Computed values

HSE run on ZnInTiF6 in C2/c finished: calculated smallest direct gap = 3.34 eV
r²SCAN run on BaZn2Sn2 in I4/mmm finished: reflectance at a wavelength of 450 nm = 59 %, reflectance at a wavelength of 550 nm = 58 %, reflectance at a wavelength of 633 nm = 54 %, reflectance at a wavelength of 650 nm = 55 %
r²SCAN run on TlAgSO4 in P63 finished: calculated lowest direct bandgap including spin-orbit interaction = 3.36 eV
r²SCAN run on Mg2HF3 in Amm2 finished: mean atoms-in-molecules (AIM) basin volume for Mg = 4.8 Å^3, mean atoms-in-molecules (AIM) basin volume for H = 11.9 Å^3, mean atoms-in-molecules (AIM) basin volume for F = 14.2 Å^3
r²SCAN run on calcium pyrovanadate in C2/m (remark: doubtful) finished: harmonic mean of the directional hole effective masses = 3.778 mₑ
r²SCAN run on Ti4Cr2C5As in P63/mmc finished: shear elastic modulus = 128 GPa, E-modulus = 320 GPa
evGW0 run on caesium antimony iodide in P-3m1, structure from r2SCAN with the rVV10 vdW correction finished: calculated band gap = 2.51 eV; vs experimental value: band gap 2.05 eV (layered perovskite)
r²SCAN run on alpha-beryllium monoxide, F substituting for O paired with Li substituting for Be finished: pair binding energy (F_O^{+} + Li_Be^{0} → (F_O–Li_Be)^{+}, positive = bound) = 0.68 eV, pair binding energy (F_O^{+} + Li_Be^{-} → (F_O–Li_Be)^{0}, positive = bound) = 1.24 eV, pair binding energy (F_O^{-} + Li_Be^{-} → (F_O–Li_Be)^{2-}, positive = bound) = -0.23 eV
r²SCAN run on NiPd2Te2 in Ibam finished: density of states at the Fermi energy including spin-orbit interaction = 0.51 per eV per atom
r2SCAN+rVV10 run on zinc(II) bromide in I41/acd finished: hole effective mass in the ab plane = 3.5 mₑ, hole effective mass along the c axis = 2.4 mₑ
r²SCAN run on Cs2RbFe(CN)6 in P21/c finished: electron DOS mass mde = 6.8 mₑ, Nc at 300 K = 4.4e+20 cm⁻³, gap to the next-higher conduction band in the same spin channel = 0.00 eV, E_CBM(opposite spin) − E_CBM = 3.21 eV, hole DOS mass mdh = 13 mₑ, valence band effective density of states Nv at 300 K = 1.2e+21 cm⁻³
LAK run on Ca3Cd2AsP3 in Cm (remark: doubtful: it includes the strain energy of another functional's geometry) finished: formation energy = -0.83 eV per atom
r2SCAN+rVV10 run on MgHg4SeTe4 in Imm2, pressurized to 1 GPa finished: mean atomic volume = 32.3 Å³/atom
r²SCAN run on CrNiC in Pnma finished: mean atomic volume = 9.4 Å³/atom
TM run on NaIF2 in P63/mmc finished: formation energy = -1.86 eV per atom
r2SCAN+rVV10 run on KNa5As2 in Immm, (110) surface finished: surface energy per unit area = 0.37 J m-2
r²SCAN run on Cs2PbTe2 in Ibam (remark: doubtful) finished: me* = 1.32 mₑ
HSEsol run on Ca4YScSe6 in C2/m finished: calculated band gap = 0.00 eV
HSE06 + SOC run on MgCuP in Pnma finished: Seebeck coefficient at zero doping and 300 K with 1/τ(E) ∝ DOS(E) = -462 uV/K, Seebeck coefficient at zero doping and 600 K with 1/τ(E) ∝ DOS(E) = -264 uV/K, Seebeck coefficient at zero doping and 900 K with 1/τ(E) ∝ DOS(E) = -202 uV/K
r2SCAN+rVV10 run on Mn(NH2)2 in I-42d finished: crystal density = 2.22 g cm⁻³, energy relative to competing phases = 63 meV per atom, cohesive energy per atom = 3.57 eV per atom
PBEsol+DMFT run on LaFeIrSi2 in I-4m2 finished: largest paramagnetic-state d-shell local moment at long times = 0.291 Bohr magnetons, largest equal-time local magnetic moment of any d shell = 1.729 Bohr magnetons, QP mass enhancement = 1.236
r²SCAN run on LaRu2SiC in Cmcm finished: distance between the nearest ruthenium and carbon atoms = 1.88 angstrom, distance between the nearest ruthenium and silicon atoms = 2.53 angstrom, distance between the nearest lanthanum and carbon atoms = 2.76 angstrom
r²SCAN run on Ca4ScPd5 in P4/mmm finished: mean atoms-in-molecules (AIM) basin volume for Ca = 13.5 Å^3, mean atoms-in-molecules (AIM) basin volume for Sc = 11.1 Å^3, mean atoms-in-molecules (AIM) basin volume for Pd = 28.5 Å^3
r²SCAN run on CuAu-ordered Ga2AsP in P-4m2, at 600 K finished: 50% thermal conductivity accumulation frequency = 55 1/cm, 90% thermal conductivity accumulation frequency = 117 1/cm
r²SCAN run on HgBe3STe3 in Amm2 finished: formation energy = -0.46 eV per atom
r²SCAN run on Nb5GaSn2 in I4/mcm, dilute Si solute (remark: it replaces Ga; with a chemical potential of -0.94 eV for the replaced atom) finished: solution enthalpy referenced to the pure solute element = -1.62 eV
r2SCAN+U shifted to the HSE06 gap run on Na2NiInF7 in Pnma finished: long-wavelength limit of the optical refractive index n∞ = 1.46, electronic part of the relative permittivity (εel) = 2.12, index of refraction n for 589 nm light = 1.47, birefringence Δn at long wavelengths = 0.002, double refraction for 589 nm light = 0.002, Abbe value = 69
HSE run on Nd2PtCu in Amm2 finished: total magnetic moment per atom = 1.69 μB/atom
r2SCAN+rVV10 run on BaAgVS4 in P21/m finished: electric field gradient Vzz at V = -2.36 ×10²¹ V/m², (Vxx − Vyy)/Vzz at the V site = 0.99, absolute value of the nuclear quadrupole coupling constant of vanadium = 2.96 MHz, position of the highest-frequency peak in the vanadium NQR spectrum = 0.568 MHz
r²SCAN run on TiVMoMn in P4mm finished: ⟨q_Bader⟩(Ti) = 1.05 e, ⟨q_Bader⟩(V) = 0.57 e, ⟨q_Bader⟩(Mo) = -0.99 e, ⟨q_Bader⟩(Mn) = -0.64 e
r2SCAN with HSE06 band edges run on Pb2B2O5 in P1, Ni substituting for Pb, Wyckoff 1a (0.75, 0.49, 0.17), at the chemical potential limit that most favors the defect finished: E_f(q = +4, EF = E_VBM) = 0.41 eV, E_f(q = +2, EF = E_VBM) = 0.57 eV, E_f(q = +1, EF = E_VBM) = 0.37 eV, E_f(q = 0, EF = E_VBM) = 1.00 eV, E_f(q = -1, EF = E_VBM) = 4.01 eV, E_f(q = -2, EF = E_VBM) = 8.08 eV
r2SCAN+rVV10 run on KLiPuBr6 in P-31c finished: me* = 26.00 mₑ